Calculated properties

According to DFT (r2SCAN), trigonal Li2Se4V3 (P-3m1) has a unit-cell volume (Z = 1) of 162.4 Å³ and a volume per atom of 18.04 Å³.

According to r2SCAN+rVV10, monoclinic MnPd2Te6 (C2/m) has a cell volume (Z = 2) of 480.1 Å³.

According to r2SCAN+SOC, trigonal CGeSi2 (P3m1) has a unit cell volume of 182.7 Å³, a number of atoms in the cell of 12 and a volume per atom of 15.23 Å³.

At the DFT (PBE) level, rhombohedral Al2CrGa3 (R-3c) shows a unit cell volume (hexagonal axes) of 544.3 Å³, a number of atoms in the cell of 36 and a volume per atom of 15.12 Å³.

According to DFT (PBEsol), orthorhombic BCoNi (Ima2) has a volume of the unit cell of 100.6 Å³ and a number of formula units Z of 4.

At the DFT (r2SCAN) level, SrPd3Si5 (Pmmn) shows a unit cell volume of 311.9 Å³, a number of formula units Z of 2 and a volume per atom of 17.33 Å³.

At the DFT (r2SCAN) level, monoclinic GaIr (P2_1/c) shows a volume of the unit cell of 113.7 Å³, a number of atoms in the cell of 8 and a volume per atom of 14.21 Å³.

According to PET-OMat-S (machine-learned potential), cubic iron (Fm-3m) has a unit cell volume (4 atoms) of 41.30 Å³.